Calculated properties

Compound & Space group & Case & Method & Remark & Result \\
\hline
Co4Cu3LaO12 & Im-3 & - & r2SCAN+U & - & density 6.87 g/cm^3 \\
amorphous Hf53Al39Ta8 oxide & - & - & r2SCAN+rVV10 & a learned potential made the glass & density 7.333 g/cm^3; modulus of elasticity in tension 152.487 GPa; average number of nearest neighbors per cation 5.698; bond length averaged over all bonds 2.004 Å; energy of formation -3.481 eV/atom \\
Fe4Ir & I4/m & - & r2SCAN & - & density 11.10 g/cm^3; E_hull (compound itself excluded from the hull) 5 meV atom⁻¹; cohesion energy 5.28 eV/atom; density of states at the Fermi energy 0.43 per eV per atom \\
MgHfO3 & R3c & - & r2SCAN & - & density 7.33 g/cm^3; E_hull (compound itself excluded from the hull) 32 meV atom⁻¹; cohesion energy 6.76 eV/atom \\
GaInSr2Te5 & Cmc21 & - & r2SCAN+rVV10 & - & density 5.63 g/cm^3 \\
CaMgMnN2 & P3m1 & - & r2SCAN & - & density 3.78 g/cm^3; E_hull (compound itself excluded from the hull) 76 meV atom⁻¹; cohesion energy 4.14 eV/atom \\
Ti3SnO & Pm-3m & - & r2SCAN & - & density 6.21 g/cm^3; E_hull (compound itself excluded from the hull) 92 meV atom⁻¹; cohesion energy 5.30 eV/atom; density of states at the Fermi energy 0.74 per eV per atom \\
GaIn3NAs3 & R3m & - & r2SCAN & - & density 5.612 g/cm^3; mean nearest-neighbor separation 2.432 Å; cell length a 4.078 Å; lattice parameter c 40.25 Å; ⟨d⟩ from the Ga site to its 4 NNs 2.408 Å \\
Pb2Sc3N2 & R-3m & - & r2SCAN & - & density 7.33 g/cm^3; cohesion energy 5.18 eV/atom; density of states at the Fermi energy 0.473 per eV per atom \\
TiTeSe2S2 & P-1 & - & r2SCAN+D3(BJ) & - & density 4.675 g/cm^3; mean nearest-neighbor separation 2.525 Å; cell length a 6.961 Å; b-axis length 7.064 Å; lattice parameter c 7.306 Å; ⟨d⟩ from the Ti site to its 6 NNs 2.522 Å \\
Ti2TaMoC4 & P2/m & - & PBEsol & - & density 8.561 g/cm^3; mean nearest-neighbor separation 2.160 Å; cell length a 5.309 Å; b-axis length 3.060 Å; lattice parameter c 5.325 Å; β (conventional cell) 109.4 degrees \\
SnAu2Sr & R-3m & - & r2SCAN & - & density 9.719 g/cm^3; mean nearest-neighbor separation 2.953 Å; cell length a 4.726 Å; lattice parameter c 15.91 Å; ⟨d⟩ from the Sn site to its 6 NNs 2.828 Å \\
MnMgGe3O8 & P63mc & - & r2SCAN+U & - & density 5.09 g/cm^3; E_hull (compound itself excluded from the hull) 65 meV atom⁻¹ \\
a-Sb18Se51Te31 & - & - & r2SCAN+rVV10 & a learned potential made the glass & density 5.25 g/cm^3 \\
Bi2TiO5 & Cm & no spin & r2SCAN & - & density 7.38 g/cm^3; cohesion energy 4.92 eV/atom \\
SnGe3Te4 & Pmn21 & - & r2SCAN+rVV10 & - & density 6.16 g/cm^3 \\